{"formula": "SrMo2O16P4", "sg": "P21/c", "xc": "r2SCAN+U shifted to the HSE06 gap", "long-wavelength index of refraction": 1.83, "optical permittivity ε_opt": 3.34, "index of refraction at 589 nm": 1.87, "birefringence Δn at long wavelengths": 0.133, "birefringence at a wavelength of 589 nm": 0.152, "Abbe number V_d": 25}
{"formula": "DyCa3As3", "sg": "Cc", "xc": "r2SCAN+rVV10 shifted to the HSE06 gap", "long-wavelength index of refraction": 3.15, "optical permittivity ε_opt": 9.92, "index of refraction at 589 nm": 4.12, "birefringence Δn at long wavelengths": 0.046, "birefringence at a wavelength of 589 nm": 0.344, "direct-transition absorption onset at α = 1 × 10⁴ cm⁻¹ [eV]": 1.68}
{"formula": "Tl2VI4Br2", "sg": "C2/m", "xc": "r2SCAN+U+rVV10 shifted to the HSE06 gap", "long-wavelength index of refraction": 2.89, "optical permittivity ε_opt": 8.35, "index of refraction at 589 nm": 1.99, "birefringence Δn at long wavelengths": 0.417, "birefringence at a wavelength of 589 nm": 0.770, "direct-transition absorption onset at α = 1 × 10⁴ cm⁻¹ [eV]": 1.21}
{"formula": "CHAgO2", "sg": "Pccn", "xc": "r2SCAN+rVV10 shifted to the HSE06 gap", "long-wavelength index of refraction": 1.80, "optical permittivity ε_opt": 3.25, "index of refraction at 589 nm": 1.84, "birefringence Δn at long wavelengths": 0.128, "birefringence at a wavelength of 589 nm": 0.139, "Abbe number V_d": 35}
{"formula": "Na2KAt3", "sg": "I4/mmm", "xc": "r2SCAN shifted to the HSE06 gap + spin-orbit coupling", "long-wavelength index of refraction": 1.96, "optical permittivity ε_opt": 3.84, "index of refraction at 589 nm": 2.07, "birefringence Δn at long wavelengths": 0.000, "birefringence at a wavelength of 589 nm": 0.003, "direct-transition absorption onset at α = 1 × 10⁴ cm⁻¹ [eV]": 2.62}
{"formula": "TlHg2UCl6", "sg": "Fm-3m", "xc": "r2SCAN+U shifted to the HSE06 gap", "long-wavelength index of refraction": 1.92, "optical permittivity ε_opt": 3.68, "index of refraction at 589 nm": 1.85, "direct-transition absorption onset at α = 1 × 10⁴ cm⁻¹ [eV]": 1.86, "calculated onset–gap separation (E_onset − E_gap) [eV]": 0.01, "direct-transition absorption onset at α = 10 × 10⁴ cm⁻¹ [eV]": 3.40}
{"formula": "BeMgLiH5", "sg": "C2/c", "xc": "r2SCAN shifted to the HSE06 gap", "long-wavelength index of refraction": 1.76, "optical permittivity ε_opt": 3.10, "index of refraction at 589 nm": 1.80, "birefringence Δn at long wavelengths": 0.018, "birefringence at a wavelength of 589 nm": 0.020, "Abbe number V_d": 29}
{"formula": "C18H26CuN4O4S2", "sg": "P-1", "xc": "r2SCAN+rVV10 shifted to the HSE06 gap", "long-wavelength index of refraction": 1.70, "optical permittivity ε_opt": 2.90, "index of refraction at 589 nm": 1.73, "birefringence Δn at long wavelengths": 0.182, "birefringence at a wavelength of 589 nm": 0.201, "Abbe number V_d": 37}
{"formula": "Ag2CeK2Se4", "sg": "C2/m", "xc": "r2SCAN+rVV10 shifted to the HSE06 gap", "long-wavelength index of refraction": 2.57, "optical permittivity ε_opt": 6.59, "index of refraction at 589 nm": 2.91, "birefringence Δn at long wavelengths": 0.314, "birefringence at a wavelength of 589 nm": 0.550, "direct-transition absorption onset at α = 1 × 10⁴ cm⁻¹ [eV]": 1.43}
{"formula": "TiYSbO6", "sg": "P312", "xc": "r2SCAN shifted to the HSE06 gap", "long-wavelength index of refraction": 2.00, "optical permittivity ε_opt": 4.00, "index of refraction at 589 nm": 2.05, "birefringence Δn at long wavelengths": 0.096, "birefringence at a wavelength of 589 nm": 0.104, "Abbe number V_d": 31}
{"formula": "Tb2SmK3O6", "sg": "C2/m", "xc": "r2SCAN shifted to the HSE06 gap", "long-wavelength index of refraction": 1.82, "optical permittivity ε_opt": 3.30, "index of refraction at 589 nm": 1.85, "birefringence Δn at long wavelengths": 0.080, "birefringence at a wavelength of 589 nm": 0.086, "Abbe number V_d": 40}
{"formula": "ScAgGeS3", "sg": "Cmcm", "xc": "r2SCAN shifted to the HSE06 gap", "long-wavelength index of refraction": 3.08, "optical permittivity ε_opt": 9.50, "index of refraction at 589 nm": 3.78, "birefringence Δn at long wavelengths": 0.160, "birefringence at a wavelength of 589 nm": 0.493, "direct-transition absorption onset at α = 1 × 10⁴ cm⁻¹ [eV]": 1.85}
{"formula": "NiBiIO6", "sg": "P-31c", "xc": "r2SCAN shifted to the HSE06 gap", "long-wavelength index of refraction": 2.17, "optical permittivity ε_opt": 4.72, "index of refraction at 589 nm": 2.26, "birefringence Δn at long wavelengths": 0.037, "birefringence at a wavelength of 589 nm": 0.047, "Abbe number V_d": 16}
{"formula": "BiPbCsI6", "sg": "P312", "xc": "r2SCAN shifted to the HSE06 gap + spin-orbit coupling", "long-wavelength index of refraction": 2.28, "optical permittivity ε_opt": 5.19, "index of refraction at 589 nm": 2.63, "birefringence Δn at long wavelengths": 0.029, "birefringence at a wavelength of 589 nm": 0.118, "direct-transition absorption onset at α = 1 × 10⁴ cm⁻¹ [eV]": 2.32}
{"formula": "Cu2CsAtCl2", "sg": "P21/m", "xc": "r2SCAN shifted to the HSE06 gap + spin-orbit coupling", "long-wavelength index of refraction": 2.02, "optical permittivity ε_opt": 4.07, "index of refraction at 589 nm": 2.10, "birefringence Δn at long wavelengths": 0.115, "birefringence at a wavelength of 589 nm": 0.161, "Abbe number V_d": 14}
{"formula": "GaBaSb3", "sg": "Cc", "xc": "r2SCAN+rVV10 shifted to the HSE06 gap", "long-wavelength index of refraction": 4.05, "optical permittivity ε_opt": 16.4, "index of refraction at 589 nm": 4.26, "birefringence Δn at long wavelengths": 0.688, "birefringence at a wavelength of 589 nm": 1.028, "direct-transition absorption onset at α = 1 × 10⁴ cm⁻¹ [eV]": 1.28}
{"formula": "Fe2VSe3", "sg": "P21/m", "xc": "r2SCAN+rVV10 shifted to the HSE06 gap", "long-wavelength index of refraction": 3.65, "optical permittivity ε_opt": 13.3, "index of refraction at 589 nm": 3.45, "birefringence Δn at long wavelengths": 1.282, "birefringence at a wavelength of 589 nm": 0.711, "direct-transition absorption onset at α = 1 × 10⁴ cm⁻¹ [eV]": 0.86}
{"formula": "V2O6As", "sg": "P212121", "xc": "r2SCAN+U shifted to the HSE06 gap", "long-wavelength index of refraction": 2.18, "optical permittivity ε_opt": 4.76, "index of refraction at 589 nm": 2.34, "birefringence Δn at long wavelengths": 0.196, "birefringence at a wavelength of 589 nm": 0.285, "direct-transition absorption onset at α = 1 × 10⁴ cm⁻¹ [eV]": 2.46}
{"formula": "VZr11O24", "sg": "Pmm2", "xc": "r2SCAN+U shifted to the HSE06 gap", "long-wavelength index of refraction": 2.14, "optical permittivity ε_opt": 4.56, "index of refraction at 589 nm": 2.18, "birefringence Δn at long wavelengths": 0.103, "birefringence at a wavelength of 589 nm": 0.111, "Abbe number V_d": 41}
{"formula": "Sc3Cu2CsTe6", "sg": "C2/m", "xc": "r2SCAN+rVV10 shifted to the HSE06 gap", "long-wavelength index of refraction": 3.15, "optical permittivity ε_opt": 9.89, "index of refraction at 589 nm": 3.82, "birefringence Δn at long wavelengths": 0.170, "birefringence at a wavelength of 589 nm": 0.767, "direct-transition absorption onset at α = 1 × 10⁴ cm⁻¹ [eV]": 1.16}
{"formula": "IrRb3O2", "sg": "Pnnm", "xc": "r2SCAN+rVV10 shifted to the HSE06 gap", "long-wavelength index of refraction": 1.98, "optical permittivity ε_opt": 3.94, "index of refraction at 589 nm": 2.10, "birefringence Δn at long wavelengths": 0.043, "birefringence at a wavelength of 589 nm": 0.092, "direct-transition absorption onset at α = 1 × 10⁴ cm⁻¹ [eV]": 2.72}
{"formula": "TiNpCsS4", "sg": "P-1", "xc": "r2SCAN+rVV10 shifted to the HSE06 gap", "long-wavelength index of refraction": 2.31, "optical permittivity ε_opt": 5.32, "index of refraction at 589 nm": 2.53, "birefringence Δn at long wavelengths": 0.236, "birefringence at a wavelength of 589 nm": 0.397, "direct-transition absorption onset at α = 1 × 10⁴ cm⁻¹ [eV]": 2.47}
{"formula": "KInSe2", "sg": "C2/c", "xc": "r2SCAN+rVV10 shifted to the HSE06 gap", "long-wavelength index of refraction": 2.22, "optical permittivity ε_opt": 4.94, "index of refraction at 589 nm": 2.38, "birefringence Δn at long wavelengths": 0.042, "birefringence at a wavelength of 589 nm": 0.077, "direct-transition absorption onset at α = 1 × 10⁴ cm⁻¹ [eV]": 2.58}
{"formula": "NpRbPo2", "sg": "R-3m", "xc": "r2SCAN+rVV10 shifted to the HSE06 gap", "long-wavelength index of refraction": 2.67, "optical permittivity ε_opt": 7.12, "index of refraction at 589 nm": 3.07, "birefringence Δn at long wavelengths": 0.383, "birefringence at a wavelength of 589 nm": 0.594, "direct-transition absorption onset at α = 1 × 10⁴ cm⁻¹ [eV]": 1.65}